Computed values

Zn₃NiTe₅ [P3] by r²SCAN+rVV10 → total magnetic moment 0.00 μB per formula unit
Mn₃Pb [P4mm] by DFT-HSE06 → total magnetic moment 0.00 μB/formula unit
Al₄GeC₄ [P6₃mc] by r²SCAN+rVV10 → net magnetic moment 0.00 μB per formula unit
ZrCrAl₆ [P4/mmm] by DFT-r2SCAN → total spin moment 2.35 μB/formula unit
Eu₂MoO₆ [C2/c] by DFT-r2SCAN → total spin moment 12.00 μB per formula unit
Sr₂Ni₁₅Zn₂ [R3̄m] by DFT-r2SCAN → magnetic moment 7.08 μB per formula unit
Cu₈Os(BC₂N₂)(BC₄N₄)₇(CN)N [P1] by DFT-r2SCAN → magnetic moment 0.00 μB/formula unit
D03 Fe₃Al by AM05 → total spin moment 5.78 μB/formula unit
Ta3As2O10F [C2] by r²SCAN+rVV10 → total spin moment per formula unit 0.00 μB
AgMnCl4 [C2/c] by r²SCAN+U+rVV10 → net magnetic moment 0.00 μB/formula unit
NaCl-type ScAs by DFT-r2SCAN → total spin moment per formula unit 0.00 μB
α-MnTe [P63/mmc] by DFT (LDA) (remark: not the ground state) → total magnetic moment per formula unit 3.90 μB
Ba₃CS [Pnma] by DFT-r2SCAN → magnetic moment per formula unit 0.00 μB
Ni3Pt2Si2S9 [C2/m] by DFT-r2SCAN → magnetic moment 0.00 μB per formula unit
BaNi₂Al₉ [P6/mmm] by DFT-PBE → total spin moment 0.00 μB per formula unit
BiVO₄ [Pnna] by r²SCAN+rVV10 → net magnetic moment per formula unit 0.00 μB
Sr₁₅Ge₁₆RuO₄₈ [I4mm] by DFT-r2SCAN (remark: the magnetic order is undecided) → net moment 4.24 μB per formula unit
Ta₂V₃Ge [P6₃/mmc] by DFT-r2SCAN → magnetic moment 0.00 μB per formula unit
Ga₂Te₃ [Cc] by DFT-r2SCAN → net moment 0.00 μB/formula unit
CrSi₄O₁₁ [P1] by r²SCAN+U+rVV10 → magnetic moment per formula unit 0.00 μB
Fe₃Pt₇ [C2/m] by DFT-r2SCAN → total spin moment per formula unit 12.29 μB
CaB2O4 [C2/c] by DFT-r2SCAN → net magnetic moment 0.00 μB/formula unit
TmPdSb [F-43m] by PBEsol+U (remark: doubtful: the run may have ended in a false, metastable or unconverged electronic or spin state; other calculations of this phase find no net moment) → total spin moment 1.62 μB/formula unit
PdReCl6 [C2/m] by r²SCAN+rVV10 → net moment 0.00 μB per formula unit